{"formula": "Ca₂CoSi₂", "sg": "C2/m, #12", "xc": "DFT (r2SCAN)", "C46 [GPa]": 4.2}
{"formula": "TlInBr₃", "sg": "R3, #146", "case": "substitutional Cd on the In site (site 2 of 2), 1 in 6", "xc": "DFT (PBEsol)", "energy of substitution [eV]": 0.26}
{"formula": "KPbTaSe₄", "sg": "P2₁/m, #11", "xc": "r2SCAN+rVV10", "E_hull [meV atom⁻¹]": 25, "crystal binding energy relative to isolated atoms [eV/atom]": 4.26, "crystal density [g/cc]": 5.72, "E_form (SOC) [eV/atom]": -0.916}
{"formula": "Ba2UCuO6", "sg": "I4/mmm", "xc": "CAM-B3LYP", "largest single-site spin moment (m_max) [μB]": 0.753}